{"formula": "Ni8GeAs2", "sg": "C2/m", "xc": "DFT (r2SCAN)", "energy above the hull (EAH) [meV/atom]": 39, "cohesive energy Ec [eV/atom]": 4.45, "density of states at the Fermi level [per eV per atom]": 0.57, "γ_bare [mJ/(mol K²)]": 14.7, "crystal density [g/cc]": 9.02}
{"formula": "FeN4", "sg": "C2/m, #12", "xc": "DFT (r2SCAN)", "energy above the hull (EAH) [meV/atom]": 500, "cohesive energy Ec [eV/atom]": 4.33, "density of states at the Fermi level [per eV per atom]": 0.08, "γ_bare [mJ/(mol K²)]": 0.95, "crystal density [g/cc]": 3.96}
{"formula": "Ca2Rh4ZnSn3", "sg": "P-4m2, #115", "xc": "DFT (r2SCAN)", "energy above the hull (EAH) [meV/atom]": 35, "cohesive energy Ec [eV/atom]": 4.35, "density of states at the Fermi level [per eV per atom]": 0.43, "γ_bare [mJ/(mol K²)]": 10.2, "crystal density [g/cc]": 7.40, "ΔEf with SOC [eV/atom]": -0.627}
{"formula": "La4Fe3C5", "sg": "C2/m, #12", "xc": "DFT (r2SCAN)", "energy above the hull (EAH) [meV/atom]": 67, "cohesive energy Ec [eV/atom]": 5.82, "density of states at the Fermi level [per eV per atom]": 0.52, "γ_bare [mJ/(mol K²)]": 14.6, "crystal density [g/cc]": 6.18}
{"formula": "PdPt12Sn3", "sg": "P4/mmm, #123", "xc": "DFT (r2SCAN)", "energy above the hull (EAH) [meV/atom]": 28, "cohesive energy Ec [eV/atom]": 5.41, "density of states at the Fermi level [per eV per atom]": 0.92, "γ_bare [mJ/(mol K²)]": 34.7, "crystal density [g/cc]": 18.16, "ΔEf with SOC [eV/atom]": -0.254}
{"formula": "In3Ga8", "sg": "Immm", "xc": "DFT (r2SCAN)", "energy above the hull (EAH) [meV/atom]": 71, "cohesive energy Ec [eV/atom]": 2.65, "density of states at the Fermi level [per eV per atom]": 0.35, "γ_bare [mJ/(mol K²)]": 9.2, "crystal density [g/cc]": 6.37}
{"formula": "La6Ir2PtN", "sg": "P2_1/c, #14", "xc": "DFT (r2SCAN)", "energy above the hull (EAH) [meV/atom]": 66, "cohesive energy Ec [eV/atom]": 5.74, "density of states at the Fermi level [per eV per atom]": 0.80, "γ_bare [mJ/(mol K²)]": 18.9, "crystal density [g/cc]": 8.81, "ΔEf with SOC [eV/atom]": -0.887}
{"formula": "Sc6Te2Se", "sg": "C2/m", "xc": "DFT (r2SCAN)", "energy above the hull (EAH) [meV/atom]": 28, "cohesive energy Ec [eV/atom]": 4.47, "density of states at the Fermi level [per eV per atom]": 0.59, "γ_bare [mJ/(mol K²)]": 12.42, "crystal density [g/cc]": 4.89, "ΔEf with SOC [eV/atom]": -0.994}
{"formula": "Sr2Au3Al5", "sg": "Ibam, #72", "xc": "DFT (r2SCAN)", "energy above the hull (EAH) [meV/atom]": 4, "cohesive energy Ec [eV/atom]": 3.80, "density of states at the Fermi level [per eV per atom]": 0.39, "γ_bare [mJ/(mol K²)]": 9.3, "crystal density [g/cc]": 7.05, "ΔEf with SOC [eV/atom]": -0.641}
{"formula": "Sc3Zr2S8", "sg": "C2/m, #12", "xc": "DFT (r2SCAN)", "energy above the hull (EAH) [meV/atom]": 79, "cohesive energy Ec [eV/atom]": 5.59, "density of states at the Fermi level [per eV per atom]": 0.22, "γ_bare [mJ/(mol K²)]": 6.8, "crystal density [g/cc]": 3.38}
{"formula": "V6PdSi", "sg": "Pm-3, #200", "xc": "DFT (r2SCAN)", "energy above the hull (EAH) [meV/atom]": 32, "cohesive energy Ec [eV/atom]": 4.90, "density of states at the Fermi level [per eV per atom]": 1.22, "γ_bare [mJ/(mol K²)]": 22.88, "crystal density [g/cc]": 6.89}
{"formula": "ScPd2Si2", "sg": "P4/nmm, #129", "xc": "DFT (r2SCAN)", "energy above the hull (EAH) [meV/atom]": 66, "cohesive energy Ec [eV/atom]": 5.09, "density of states at the Fermi level [per eV per atom]": 0.51, "γ_bare [mJ/(mol K²)]": 6.00, "crystal density [g/cc]": 6.47}
{"formula": "SrLa3Al8", "sg": "P3m1", "xc": "DFT (r2SCAN)", "energy above the hull (EAH) [meV/atom]": 33, "cohesive energy Ec [eV/atom]": 3.97, "density of states at the Fermi level [per eV per atom]": 0.57, "γ_bare [mJ/(mol K²)]": 16.2, "crystal density [g/cc]": 4.39}
{"formula": "MgAg7Zn5", "sg": "Imm2, #44", "xc": "DFT (r2SCAN)", "energy above the hull (EAH) [meV/atom]": 27, "cohesive energy Ec [eV/atom]": 2.29, "density of states at the Fermi level [per eV per atom]": 0.29, "γ_bare [mJ/(mol K²)]": 9.0, "crystal density [g/cc]": 8.53}
{"formula": "Rb2ZnPd3F12", "sg": "C2/m, #12", "xc": "DFT (r2SCAN)", "energy above the hull (EAH) [meV/atom]": 51, "cohesive energy Ec [eV/atom]": 3.46, "density of states at the Fermi level [per eV per atom]": 0.06, "γ_bare [mJ/(mol K²)]": 2.3, "crystal density [g/cc]": 4.34}
{"formula": "K2UZrS4", "sg": "P2/m, #10", "xc": "DFT (r2SCAN)", "energy above the hull (EAH) [meV/atom]": 29, "cohesive energy Ec [eV/atom]": 4.84, "density of states at the Fermi level [per eV per atom]": 0.46, "γ_bare [mJ/(mol K²)]": 8.80, "crystal density [g/cc]": 4.53, "ΔEf with SOC [eV/atom]": -1.754}
{"formula": "LaMgCu2Ga2", "sg": "P-3m1, #164", "xc": "DFT (r2SCAN)", "energy above the hull (EAH) [meV/atom]": 53, "cohesive energy Ec [eV/atom]": 3.60, "density of states at the Fermi level [per eV per atom]": 0.55, "γ_bare [mJ/(mol K²)]": 7.80, "crystal density [g/cc]": 6.31}
{"formula": "Fe2Co", "sg": "Cmmm, #65", "xc": "DFT (r2SCAN)", "energy above the hull (EAH) [meV/atom]": 39, "cohesive energy Ec [eV/atom]": 4.81, "density of states at the Fermi level [per eV per atom]": 0.36, "γ_bare [mJ/(mol K²)]": 2.55, "crystal density [g/cc]": 8.25}
{"formula": "ScNiAs", "sg": "P6_3mc, #186", "xc": "DFT (r2SCAN)", "energy above the hull (EAH) [meV/atom]": 30, "cohesive energy Ec [eV/atom]": 4.91, "density of states at the Fermi level [per eV per atom]": 0.08, "γ_bare [mJ/(mol K²)]": 0.60, "crystal density [g/cc]": 6.41}
{"formula": "HfNbSi", "sg": "Pnma", "xc": "DFT (r2SCAN)", "energy above the hull (EAH) [meV/atom]": 0.0, "cohesive energy Ec [eV/atom]": 6.59, "density of states at the Fermi level [per eV per atom]": 0.51, "γ_bare [mJ/(mol K²)]": 3.63, "crystal density [g/cc]": 9.40, "ΔEf with SOC [eV/atom]": -0.771}
{"formula": "La2InGe", "sg": "P2_1/m, #11", "xc": "DFT (r2SCAN)", "energy above the hull (EAH) [meV/atom]": 42, "cohesive energy Ec [eV/atom]": 4.34, "density of states at the Fermi level [per eV per atom]": 0.42, "γ_bare [mJ/(mol K²)]": 3.96, "crystal density [g/cc]": 6.43}
{"formula": "Fe7Al", "sg": "I4/mmm", "xc": "DFT (r2SCAN)", "energy above the hull (EAH) [meV/atom]": 5, "cohesive energy Ec [eV/atom]": 4.63, "density of states at the Fermi level [per eV per atom]": 0.45, "γ_bare [mJ/(mol K²)]": 8.40, "crystal density [g/cc]": 7.31}
{"formula": "V9W4", "sg": "R-3m, #166", "xc": "DFT (r2SCAN)", "energy above the hull (EAH) [meV/atom]": 38, "cohesive energy Ec [eV/atom]": 5.70, "density of states at the Fermi level [per eV per atom]": 0.57, "γ_bare [mJ/(mol K²)]": 17.4, "crystal density [g/cc]": 10.79, "ΔEf with SOC [eV/atom]": -0.010}
{"formula": "Mg4InSn", "sg": "P4/mmm", "xc": "DFT (r2SCAN)", "energy above the hull (EAH) [meV/atom]": 38, "cohesive energy Ec [eV/atom]": 2.24, "density of states at the Fermi level [per eV per atom]": 0.28, "γ_bare [mJ/(mol K²)]": 3.96, "crystal density [g/cc]": 3.53, "ΔEf with SOC [eV/atom]": -0.160}
{"formula": "MgMnAs", "sg": "P4/nmm", "xc": "DFT (r2SCAN)", "energy above the hull (EAH) [meV/atom]": 72, "cohesive energy Ec [eV/atom]": 3.09, "density of states at the Fermi level [per eV per atom]": 0.44, "γ_bare [mJ/(mol K²)]": 3.12, "crystal density [g/cc]": 4.93}
{"formula": "Ca3ZrRh4", "sg": "P4/mmm, #123", "xc": "DFT (r2SCAN)", "energy above the hull (EAH) [meV/atom]": 59, "cohesive energy Ec [eV/atom]": 4.71, "density of states at the Fermi level [per eV per atom]": 0.38, "γ_bare [mJ/(mol K²)]": 7.28, "crystal density [g/cc]": 6.77}
{"formula": "Pt5Ag7", "sg": "Pm, #6", "xc": "DFT (r2SCAN)", "energy above the hull (EAH) [meV/atom]": 33, "cohesive energy Ec [eV/atom]": 4.08, "density of states at the Fermi level [per eV per atom]": 0.40, "γ_bare [mJ/(mol K²)]": 11.4, "crystal density [g/cc]": 14.72, "ΔEf with SOC [eV/atom]": -0.022}
{"formula": "Hf2CuZn3", "sg": "Pmm2", "xc": "DFT (r2SCAN)", "energy above the hull (EAH) [meV/atom]": 38, "cohesive energy Ec [eV/atom]": 3.74, "density of states at the Fermi level [per eV per atom]": 0.67, "γ_bare [mJ/(mol K²)]": 9.54, "crystal density [g/cc]": 10.57, "ΔEf with SOC [eV/atom]": -0.233}
{"formula": "TaFeB2", "sg": "Pnma, #62", "xc": "DFT (r2SCAN)", "energy above the hull (EAH) [meV/atom]": 0.0, "cohesive energy Ec [eV/atom]": 6.84, "density of states at the Fermi level [per eV per atom]": 0.18, "γ_bare [mJ/(mol K²)]": 1.72, "crystal density [g/cc]": 11.08, "ΔEf with SOC [eV/atom]": -0.591}
{"formula": "Au2In2Bi", "sg": "Cmc21", "xc": "DFT (r2SCAN)", "energy above the hull (EAH) [meV/atom]": 87, "cohesive energy Ec [eV/atom]": 2.92, "density of states at the Fermi level [per eV per atom]": 0.34, "γ_bare [mJ/(mol K²)]": 3.95, "crystal density [g/cc]": 11.66, "ΔEf with SOC [eV/atom]": -0.127}
{"formula": "TiNbPdAu", "sg": "P4mm", "xc": "DFT (r2SCAN)", "energy above the hull (EAH) [meV/atom]": 71, "cohesive energy Ec [eV/atom]": 5.06, "density of states at the Fermi level [per eV per atom]": 0.47, "γ_bare [mJ/(mol K²)]": 4.40, "crystal density [g/cc]": 11.09, "ΔEf with SOC [eV/atom]": -0.419}
{"formula": "CaScIn6", "sg": "P4/mmm", "xc": "DFT (r2SCAN)", "energy above the hull (EAH) [meV/atom]": 26, "cohesive energy Ec [eV/atom]": 2.96, "density of states at the Fermi level [per eV per atom]": 0.48, "γ_bare [mJ/(mol K²)]": 8.96, "crystal density [g/cc]": 6.68}